First-principles data

With r2SCAN+DMFT at 600 K with a fixed double counting, paramagnetic, with an assumed rate for phonons, we obtain for Fe3Al8 (C2/c) (remark: with mostly assumed scattering) a ρ(T = 600 K) calculated within DMFT of 126 μΩ·cm and a thermopower S (DMFT, PM phase, 600 K) of 8 μV K⁻¹.
With r2SCAN+DMFT at 600 K with a fixed double counting, paramagnetic, with an assumed rate for phonons, we obtain for tau-boride Co21Al2B6 a ρ(T = 600 K) calculated within DMFT of 71 μΩ·cm.
Calculations on Sr2NdMn2O7 (I4/mmm) with PBEsol+DMFT at 600 K, paramagnetic, with an assumed rate for phonons yield a ρ(T = 600 K) calculated within DMFT of 822 μΩ·cm and a DFT+DMFT thermopower S(600 K) of -14.2 μV K⁻¹.